DFT results

| Compound | Space group | Method | Remark | Result |
|---|---|---|---|---|
| Hg₂Au₂Ca₃Sb₄ | P3̄m1 | SG4 | - | cell volume V 285.9 Å³; number of atoms in the cell 11; volume per atom 25.99 Å³ |
| ordered Ba₀.₅Sr₀.₅TiO₃ | Fm3̄m | rev-vdW-DF2 | - | cell volume V (40 atoms) 503.0 Å³ |
| MgCo3O4 | P3m1 | rigid-ion Morse (force field) | - | cell volume V 96.00 Å³; number of formula units Z 1 |
| SnLi₄O₄ | Cmcm | GGA-PBEsol | - | cell volume V (36 atoms) 377.8 Å³ |
| Ba₄As₂O | I4mm | r2SCAN+rVV10 | - | cell volume V 455.0 Å³; number of atoms in the cell 14 |
| In₂Cd₂Te₅ | C2 | r2SCAN+rVV10 | - | cell volume V 631.6 Å³; number of atoms in the cell 18 |
| K3CoO4 | I-42m | r2SCAN+U | - | cell volume V 287.8 Å³; number of formula units Z 2 |
| AlBr2F | Cmc21 | r²SCAN | - | cell volume V 556.0 Å³; number of atoms in the cell 16 |
| HgMgSrBaN | Pmmm | r²SCAN | - | cell volume V 394.2 Å³; number of formula units Z 3 |
| BaCaTi2O6 | P4/mmm | GGA-PBEsol | - | cell volume V 120.0 Å³; number of atoms in the cell 10; volume per atom 12.00 Å³ |
| CsCrCl3 | C2/m | MACE-MPA-0 (machine-learned potential) | not the ground state | cell volume V (Z = 4) 602.4 Å³ |
| rutile magnesium difluoride | P4₂/mnm | GGA-PBEsol | - | cell volume V (Z = 2) 65.36 Å³ |